Simulation summary

ordered Na<sub>0.25</sub>Li<sub>0.75</sub>I (space group R-3m, no. 166) by a symmetry test for piezoelectricity → size of the longitudinal piezoelectric coefficient d along c 0.0 pC/N, largest coupling of a longitudinal thickness vibration 0.0 %, largest longitudinal piezoelectric strain coefficient 0.0 pC/N, largest longitudinal piezoelectric stress coefficient 0.00 C/m², largest transverse coefficient e31,f of a clamped film 0.00 C/m², largest longitudinal piezoelectric voltage coefficient 0 mV m/N
Ta<sub>2</sub>VC<sub>3</sub> (space group I4/mmm, no. 139) by PET-OMat-S (machine-learned potential) → shear modulus (Hill average) 186.4 GPa, Young's modulus (Hill average) 464.3 GPa, elastic constant C11 563.6 GPa, elastic constant C12 223.3 GPa, elastic constant C13 152.0 GPa, elastic constant C33 556.3 GPa
mercuric iodide (space group P6<sub>3</sub>mc, no. 186) by r2SCAN+rVV10 → net magnetic moment 0.0 μB/atom
rock-salt scandium nitride (space group Fm-3m, no. 225) by hybrid DFT (HSE06) → calculated least direct gap 2.00 eV; vs measured: smallest direct gap = 2.1 eV (rock-salt)